Simulation summary

Calculations on CsCl-type RuAl (at 5 GPa) with DFT-r2SCAN yield an electron-phonon coupling constant λ of 0.377 and a mean free path l_e of conduction electrons at 300 K of 9.320 nm.
Calculations on TlSnF5 (space group P4/m) with r2SCAN+rVV10 yield a formation energy from the elements of -2.54 eV atom⁻¹.
With PBEsol+DMFT at 600 K with a fixed double counting, we obtain for tetragonal BaCoS2 (double counting: fixed, kelvin: 600) a share of the density of states projected onto magnetic ions at the poorer gap edge in dynamical mean-field theory (0 if there is no gap or a wide band sets it) of 0.0 %.
Calculations on Cs12Ag6F19 (space group P1) with DFT-r2SCAN yield a V/N of 23.1 Å^3/atom.
Calculations on Cs2RbNpO5 (space group Cmcm) with DFT-r2SCAN yield a formation energy from the elements of -2.34 eV atom⁻¹.
Calculations on Li2NpSi2 (space group I4/mmm) with DFT-PBE yield a V/N of 17.9 Å^3/atom.
With DFT-r2SCAN, we obtain for 8H-ZnS (space group P63mc) (+1.5% uniaxial strain parallel to [0001]) a computed lowest direct bandgap of 2.517 eV. As measured, unstrained ZnS (8H, P63mc) has a band gap of 3.83 eV.
With DFT-PBEsol, we obtain for delta-ZnCl2 a computed lowest direct bandgap of 3.990 eV.
With DFT-r2SCAN, we obtain for Y2PdAl (space group Fm-3m) a V/N of 22.9 Å^3/atom.
With DFT-PBEsol, we obtain for ordered Ga0.5Al0.5P (space group P-4m2) (under biaxial strain of -1% in the (001) plane) a V/N of 20.0 Å^3/atom.
Calculations on Li2MnF6 (space group I4122) with DFT-r2SCAN yield a volumetric mass density of 1.29 g/cm^3, a formation energy ΔE_cp relative to the most competing phases of 133 meV/atom and an energy of cohesion of 4.13 eV atom⁻¹.
With DFT-PBEsol, we obtain for breithauptite (NiSb) (space group P63/mmc) (-3% uniaxial strain parallel to [0001]) a ρλ figure of merit for basal-plane transport of 8.273 10⁻¹⁶ Ω m², a ρλ product along [001] of 10.73 10⁻¹⁶ Ω m², a strain-induced change in total energy of 7.459 meV/atom and a σ (uniaxial, tension positive) of -4.731 GPa.